First-principles data

Task: estimate the PBEsol result for vacancy-ordered double perovskite rubidium hexachloroplatinate.
Answer: conventional cell volume 965.7 Å³ and number of atoms in the cell 36

Task: estimate the r2SCAN result for PdCu4Zn (C2/m).
Answer: unit cell volume 148.3 Å³, number of atoms in the cell 12 and volume per atom 12.36 Å³

Q: What does r2SCAN give for Li2PtO2 (Immm)?
A: The cell volume is 104.4 Å³ and the number of atoms in the cell is 10.

Task: estimate the rMS-RPBEl result for ScRuZn5 (P4/mmm).
Answer: cell volume V 118.3 Å³, number of formula units Z 1 and volume per atom 16.91 Å³

Q: What does r2SCAN give for Ta2Tc (I4/mmm)?
A: The volume of the unit cell is 99.72 Å³ and the number of atoms in the cell is 6.

Q: What does PBEsol+D3 give for RbMg2AsSe (I-4m2)?
A: The unit-cell volume is 316.1 Å³ and the number of formula units Z is 2.

Q: What does GFN1-xTB (tight binding) give for NbMoSe3S (P3m1)?
A: The unit cell volume (Z = 1) is 109.5 Å³.

Q: What does r2SCAN give for Ca3PBr3 (Pm-3m)?
A: The cell volume is 202.5 Å³, the number of formula units Z is 1 and the volume per atom is 28.92 Å³.